DFT results

Task: estimate the PET-OMat-S (machine-learned potential) result for LuCoIrGe2 (I-4m2) (+0.75% biaxial strain in the (001) plane).
Answer: lowest zone-center optical phonon frequency (negative if imaginary) 83.17 cm⁻¹

Q: What does r2SCAN+rVV10 give for LaCu₂Sb₂O₄Se₂ (I4/mmm, No. 139)?
A: The electronic density of states at the Fermi level N(EF) is 0.20 per eV per atom.

Task: estimate the HSE06 result for Ba₄Sr₃O₂(O₂)₅ (I4/mmm, No. 139).
Answer: computed Eg 2.55 eV

Task: estimate the r2SCAN result for Zr6FeZn (C2/m).
Answer: computed Eg 0.00 eV

Q: What does r2SCAN+rVV10 give for Ba₅Sb₂Te (Cmcm, No. 63)?
A: The magnetic moment is 0.09 μB/atom.

Q: What does r2SCAN + SOC give for MoCrGaC (P6̄m2, No. 187)?
A: The magnetization due to electron spin is 0.49 T.

Task: estimate the r2SCAN result for Sr₂BiScO₆ (P2₁/c, No. 14) (absolute temperature 600 K).
Answer: percentage ratio of third-order to harmonic forces under classical thermal sampling 22, percentage contribution of four-phonon processes to the scattering of heat-carrying phonons 15 and percentage contribution of tunneling to thermal conductivity 29

Q: What does derived from AMSET without the carriers' screening of phonons (r2SCAN's bands fitted to HSE06's, with spin-orbit coupling), and from the phonons' Boltzmann equation (r2SCAN+rVV10) give for B-divanadium pentoxide (C2/c, No. 15) (temperature: 300)?
A: The dimensionless figure of merit at 900 K, optimised over electron concentration, with the phonon thermal conductivity scaled from 300 K is 0.23.

Q: What does r2SCAN give for KCoNp₂S₄ (Cmcm, No. 63)?
A: The magnitude of the Co quadrupole coupling constant is 37.6 MHz and the Co NQR frequency ν_NQR (highest line) is 8.05 MHz.

Q: What does PET-OMat-S (machine-learned potential) give for BaPbMnO₄ (I4mm, No. 107)?
A: The volume per atom is 14.9 Å³ per atom.

Q: What does r2SCAN+rVV10, from the Fermi surface give for NaYTiNbO₆ (P2₁, No. 4)?
A: The average Drude plasma frequency is 1.50 eV.

Q: What does r2SCAN + SOC give for mobile holes (h⁺) in ordered Mg₀.₅Zn₀.₅Te (P4̄m2, No. 115)?
A: The Seebeck coefficient (1e+18 cm⁻³ doping, 900 K) is 660 μV/K, the Seebeck coefficient (1e+19 cm⁻³ doping, 900 K) is 462 μV/K, the Seebeck coefficient (1e+20 cm⁻³ doping, 900 K) is 270 μV/K and the Seebeck coefficient (1e+21 cm⁻³ doping, 900 K) is 112 μV/K.